crystal & symmetry & functional & mean linear thermal expansion coefficient at 300 K [10⁻⁶/K] & mean Grüneisen parameter at 300 K & heat capacity at constant pressure at 300 K [J/(mol K)] & entropy at 298.15 K [J/(mol K)] & experiment \\
\hline
AlB3N4 & Cm & PET-OMAD-S (machine-learned potential) & 2.337 & 0.798 & 89.20 & 47.472 & - \\
antifluorite Li2Se & - & PBE & 24.80 & 1.248 & 67.65 & 77.04 & heat capacity = 71.47 J/(mol K) (298.15 K), standard entropy = 71.13 J/(mol K) (298.15 K) \\
rock-salt YSe & Fm-3m & PBE & 14.39 & 2.032 & 50.02 & 78.78 & - \\
AlB2-type VB2 & - & PET-OMAD-S (machine-learned potential) & 5.141 & 1.320 & 45.54 & 32.01 & linear thermal expansion coefficient = 7.6 10⁻⁶/K, heat capacity = 46.98 J/(mol K) (AlB2 type), standard entropy = 30.12 J/(mol K) (298.15 K) \\